Simulation summary

LiScSTe in P3m1, trigonal by r²SCAN → cell volume 95.87 Å³, number of atoms in the cell 4
Nb5Co in Cmmm by GGA-PBEsol → unit-cell volume 194.3 Å³, number of atoms in the cell 12